La3Rh4Zn7 (C2/m) by DFT-r2SCAN -> interband ε_2 at 0.5 eV 90, interband ε_2 at 0.75 eV 56, interband ε_2 at 1 eV 43, interband ε_2 at 1.25 eV 32, interband ε_2 at 1.5 eV 26, interband ε_2 at 2 eV 20
MgWB4 (P6/mmm) by DFT-r2SCAN -> interband ε_2 at 3 eV 15, interband ε_2 at 5 eV 9.5
Ba4GaAs4 (P42/nmc) by r2SCAN+rVV10 -> interband ε_2 at 3 eV 5.8, interband ε_2 at 5 eV 8.5
Hf6BP2 (P-62m) by DFT-r2SCAN -> interband ε_2 at 0.5 eV 38, interband ε_2 at 0.75 eV 30, interband ε_2 at 1 eV 23, interband ε_2 at 1.25 eV 25, interband ε_2 at 1.5 eV 29, interband ε_2 at 2 eV 31
VMnSi4 (C2/m) by DFT-r2SCAN -> interband ε_2 at 3 eV 17, interband ε_2 at 5 eV 27
Cs3Pb4Cl12 (Im-3) by r2SCAN+rVV10 -> interband ε_2 at 0.5 eV 0.26, interband ε_2 at 0.75 eV 0.15, interband ε_2 at 1 eV 0.08, interband ε_2 at 1.25 eV 0.04, interband ε_2 at 1.5 eV 0.08, interband ε_2 at 2 eV 0.34
Zr3Ta2C5 (R-3m) by DFT-r2SCAN -> interband ε_2 at 0.5 eV 39, interband ε_2 at 0.75 eV 14, interband ε_2 at 1 eV 8.8, interband ε_2 at 1.25 eV 6.7, interband ε_2 at 1.5 eV 5.7, interband ε_2 at 2 eV 5.6
CuTiS2 (R3m) by DFT-r2SCAN -> interband ε_2 at 0.5 eV 0.00, interband ε_2 at 0.75 eV 0.38, interband ε_2 at 1 eV 4.3, interband ε_2 at 1.25 eV 7.3, interband ε_2 at 1.5 eV 15, interband ε_2 at 2 eV 12
VW2Mo (P4/mmm) by DFT-r2SCAN -> interband ε_2 at 3 eV 22, interband ε_2 at 5 eV 20
CaY2Mg (P4mm) by DFT-r2SCAN -> interband ε_2 at 0.5 eV 64, interband ε_2 at 0.75 eV 46, interband ε_2 at 1 eV 27, interband ε_2 at 1.25 eV 25, interband ε_2 at 1.5 eV 18, interband ε_2 at 2 eV 15
Sn3Bi2Sb6 (R-3m) by r2SCAN+rVV10 -> interband ε_2 at 3 eV 6.6, interband ε_2 at 5 eV 3.5